First-principles data

Q: What does r2SCAN give for hafnium niobium boride (HfNb2B4) [Immm, No. 71]?
A: The elastic constant (C11) is 573 GPa, the elastic constant (C12) is 152 GPa, the elastic constant (C13) is 96.0 GPa, the elastic constant (C22) is 485 GPa, the elastic constant (C23) is 139 GPa and the elastic constant (C33) is 579 GPa.

Task: estimate the r2SCAN result for the Zn-In-Ga compound ZnIn5Ga4 [C2/m, No. 12] (remark: elastically unstable).
Answer: elastic constant (C44) 1.8 GPa, elastic constant (C55) 4.5 GPa, elastic constant (C66) -2.1 GPa, elastic constant (C15) 1.1 GPa, elastic constant (C25) 2.5 GPa and elastic constant (C35) -3.7 GPa

Task: estimate the r²SCAN+U result for strontium lanthanum cobalt oxide (SrLa2Co3O9) [C2/c, No. 15].
Answer: elastic constant (C44) 69.3 GPa, elastic constant (C55) 71.0 GPa, elastic constant (C66) 76.2 GPa, elastic constant (C15) -0.3 GPa, elastic constant (C25) -20.5 GPa and elastic constant (C35) 5.6 GPa

Task: estimate the r2SCAN result for Fe3GeC [C2/c, No. 15].
Answer: elastic constant (C44) 46.6 GPa, elastic constant (C55) 70.4 GPa, elastic constant (C66) 71.3 GPa, elastic constant (C15) 27.9 GPa, elastic constant (C25) -10.9 GPa and elastic constant (C35) 3.9 GPa

Q: What does r2SCAN give for Bi2O6S [C2/c, No. 15]?
A: The elastic constant (C46) is -4.4 GPa.

Task: estimate the r2SCAN result for Ca3P4 [Fdd2].
Answer: elastic constant (C44) 38.3 GPa, elastic constant (C55) 31.2 GPa and elastic constant (C66) 36.5 GPa

Task: estimate the r2SCAN result for Lu2Na2B2TeO10 [P21/c, No. 14].
Answer: elastic constant (C11) 186 GPa, elastic constant (C12) 88.5 GPa, elastic constant (C13) 65.3 GPa, elastic constant (C22) 199 GPa, elastic constant (C23) 68.9 GPa and elastic constant (C33) 212 GPa

Task: estimate the r2SCAN result for the Sr-Pt-Au compound Sr2PtAu3 [Pmm2, No. 25].
Answer: elastic constant (C11) 61.4 GPa, elastic constant (C12) 36.5 GPa, elastic constant (C13) 37.1 GPa, elastic constant (C22) 120 GPa, elastic constant (C23) 99.1 GPa and elastic constant (C33) 117 GPa

Q: What does r²SCAN+rVV10 give for C12H15ClN2OS [P-1, No. 2]?
A: The elastic constant (C45) is -2.6 GPa, the elastic constant (C46) is -2.6 GPa and the elastic constant (C56) is 1.4 GPa.

Task: estimate the r²SCAN+rVV10 and r²SCAN result for ZnBeTe2 [Pmn21].
Answer: elastic constant (C44) 27.0 GPa, elastic constant (C55) 25.3 GPa and elastic constant (C66) 32.3 GPa

Q: What does r2SCAN give for β-Al9Mn3Si?
A: The elastic constant (C11) is 236 GPa, the elastic constant (C12) is 79.5 GPa, the elastic constant (C13) is 51.4 GPa, the elastic constant (C33) is 218 GPa and the elastic constant (C44) is 78.4 GPa.

Task: estimate the r2SCAN result for RuPtAl2 [P4/mmm].
Answer: elastic constant (C11) 323 GPa, elastic constant (C12) 186 GPa, elastic constant (C13) 135 GPa, elastic constant (C33) 396 GPa, elastic constant (C44) 109 GPa and elastic constant (C66) 125 GPa